Computed values

With derived from displacements and Berry phases for the dielectric response (r2SCAN), we obtain for Gd3Y5O12 (P1) a mean wavenumber of the polar vibrational modes of 302 cm⁻¹.